First-principles data

formula, space group, functional, E_nonpolar − E_polar [meV/atom], energy barrier for polarization reversal [meV/atom]
TaO2(OH), Ima2, r2SCAN+D4, 13.9, 13.9
NaLiCa2Cl6, R3, "r2SCAN, an upper bound", 32.2, 32.2